Simulation summary

formula, symmetry, functional, result
Cd3PbSnSe2Te3, C2, PBEsol, unit-cell volume 1084 Å³; number of atoms in the cell 40; volume per atom 27.11 Å³
Ti2GeO5, Pca21, r²SCAN+U, conventional cell volume (32 atoms) 378.6 Å³